DFT results

| Compound | Space group | System | Functional | Result |
|---|---|---|---|---|
| ordered Cd₀.₂Zn₀.₈O | Immm | +1.5% [010] uniaxial strain | DFT-HSE06 | calculated band gap 1.89 eV |
| Cs₄Pa₃Si₄O₁₇ | C2/m | - | DFT-r2SCAN | V/N 18.1 Å³/atom |
| BaSr3Ge2 | Pmc21 | electrons | HSE06 + spin-orbit coupling | S at carrier concentration 1e+18 cm⁻³ and T = 300 K -311 μV/K; S at carrier concentration 1e+19 cm⁻³ and T = 300 K -138 μV/K; S at carrier concentration 1e+20 cm⁻³ and T = 300 K -42 μV/K |
| Fe₅Pb | Cmmm | - | DFT (LDA) | magnetic moment 2.08 μ_B/atom |